HSE06 predicts that Ca6Cd2N (Fm-3m) has a unit cell volume (36 atoms) of 1052 Å³.
r2SCAN gives orthorhombic hafnium titanate (P21212) a unit cell volume of 134.8 Å³ and a number of atoms in the cell of 12.
LDA gives zinc-blende AlP (F-43m) a unit cell volume (8 atoms) of 160.3 Å³ and a volume per atom of 20.04 Å³.
r2SCAN+rVV10 predicts that Nb2Se2S (P21/m) has a unit cell volume of 195.6 Å³ and a number of formula units Z of 2.
PET-MAD-S 1.6 (machine-learned potential) predicts that D022 titanium trialuminide (I4/mmm) has a unit cell volume of 125.2 Å³ and a number of formula units Z of 2.
rev-vdW-DF2 gives hexagonal ZrWC2 (P-6m2) a unit cell volume (4 atoms) of 47.07 Å³.
PBEsol gives orthorhombic Sr2In3 (Fdd2) a unit cell volume of 1233 Å³ and a number of atoms in the cell of 40.
MACE-MPA-0 (machine-learned potential) gives cubic samarium(II) sulfide (Fm-3m) a unit cell volume (Z = 4) of 182.3 Å³.